Calculated properties

According to r2SCAN, Pt3W (I4/mmm) has an E_form of -0.2 eV atom⁻¹.
At the r2SCAN level, Rb3RuO5 (P3121) shows an E_form of -1.4 eV atom⁻¹.
According to r²SCAN+rVV10, Fr2SbH (I4mm) has an E_form of -0.4 eV atom⁻¹.
At the r2SCAN level, ReSrH9 (P63/mmc) shows an E_form of -0.3 eV atom⁻¹.
At the r2SCAN level, UZnCaO5 (P21/m) shows an E_form of -3.0 eV atom⁻¹.
According to LDA, Ta2CuAs4 (P-4m2) (remark: doubtful: it includes the strain energy of another functional's geometry) has an E_form of -0.1 eV atom⁻¹.
According to r2SCAN, IrRbS2 (R3m) has an E_form of -0.9 eV atom⁻¹.
At the SOGGA level, GaNiPtHf (F-43m) shows an E_form of -0.7 eV atom⁻¹.
According to r2SCAN, AlRuCrZr (F-43m) has an E_form of -0.5 eV atom⁻¹.
According to r2SCAN, Au5As3 (Amm2) has an E_form of 0.1 eV atom⁻¹.
According to AM05, Sn4PbMgSe3S3 (P2/m) (remark: doubtful: it includes the strain energy of another functional's geometry) has an E_form of -0.5 eV atom⁻¹.
At the PBEsol level, VTl2Cl5Br (I4mm) shows an E_form of -1.1 eV atom⁻¹.
According to PBEsol, BiCoNb3 (P21/m) has an E_form of 0.0 eV atom⁻¹.
According to r2SCAN, Na2(OH)Cl (P21/m) has an E_form of -1.7 eV atom⁻¹.
At the r²SCAN+rVV10 level, YRb5O4 (Pmmn) shows an E_form of -1.9 eV atom⁻¹.
At the r²SCAN+SOC level, OsSc2In3 (P4/mmm) shows an E_form of -0.4 eV atom⁻¹.
According to r²SCAN+U+rVV10, TiGe2F8 (C2/c) has an E_form of -2.8 eV atom⁻¹.
At the r2SCAN level, InAg2AsS4 (I-4) shows an E_form of -0.2 eV atom⁻¹.
At the r2SCAN level, Mg3Al (Pm-3m) shows an E_form of 0.0 eV atom⁻¹.
According to r²SCAN+rVV10, Bi2In6Ni (P-62m) has an E_form of 0.0 eV atom⁻¹.
According to LDA, HfSnS2Se2 (Pm) (remark: doubtful: it includes the strain energy of another functional's geometry) has an E_form of -0.9 eV atom⁻¹.
At the PET-OMat-S (machine-learned potential) level, CoMo2 (I4/mcm) shows an E_form of 0.0 eV atom⁻¹.
According to r2SCAN, BS (P2/m) has an E_form of -0.4 eV atom⁻¹.
At the r2SCAN level, GaInTe (P3m1) shows an E_form of -0.2 eV atom⁻¹.
According to PBEsol, Co2IrRu3W2 (Pmm2) has an E_form of -0.1 eV atom⁻¹.
At the r2SCAN level, Ru2TiAl (P4/mmm) shows an E_form of -0.8 eV atom⁻¹.
At the r2SCAN level, ordered Ga2Si0.5Ge0.5Se (I-4) shows an E_form of -0.3 eV atom⁻¹.
According to r²SCAN+rVV10, pyrite-type RhTe2 has an E_form of -0.5 eV atom⁻¹.
According to PET-MAD-S 1.6 (machine-learned potential), Ag3Au2La3 (P-62m) has an E_form of -0.5 eV atom⁻¹.
At the r2SCAN level, Al3PdY3Si2 (P-62m) shows an E_form of -0.8 eV atom⁻¹.
At the r2SCAN level, GaTiMg2 (P4/mmm) shows an E_form of -0.2 eV atom⁻¹.
At the r2SCAN level, Cu3La4O4S4 (I-42m) shows an E_form of -2.4 eV atom⁻¹.